DFT results

Q: What does r2SCAN+rVV10 give for RuTl₂BrCl₅ (Fmm2)?
A: The mean electron mass is 5.40 m_e.

Q: What does TPSS give for CsCl-type cesium bromide (-2.4% biaxial strain in the (110) plane, other dimensions held)?
A: The mean electron mass is 0.31 m_e.

Q: What does r²SCAN give for SmPmO₂Cl₂ (P4mm)?
A: The mean electron mass is 0.52 m_e.

Q: What does vdW-DF give for LaIn3Cu4O8 (R-3m)?
A: The mean electron mass is 0.61 m_e.

Task: estimate the r2SCAN+rVV10 result for iron phosphorus trisulfide (C2/m).
Answer: mean electron mass 14.00 m_e

Q: What does r2SCAN+rVV10 give for PdTlPS₄ (I4/mcm)?
A: The mean electron mass is 0.80 m_e.

Task: estimate the r²SCAN result for LiP (P21/c).
Answer: mean electron mass 0.53 m_e

Task: estimate the r²SCAN result for LiSnO(AsO4) (C2/c).
Answer: mean electron mass 0.38 m_e

Q: What does r2SCAN+U give for Mo₄O₁₁ (P1)?
A: The mean electron mass is 0.91 m_e.

Q: What does rSCAN give for In₂H₂SeS (P1) (1 + 1 superlattice)?
A: The mean electron mass is 0.29 m_e.

Q: What does r²SCAN give for CuSrSbS₃ (Pbam)?
A: The mean electron mass is 0.57 m_e.

Q: What does GGA-PBEsol give for Sn₂Ca₂SrBa (Pmn2₁) (remark: doubtful: the gap is so narrow that the bands may be inverted)?
A: The mean electron mass is 0.16 m_e.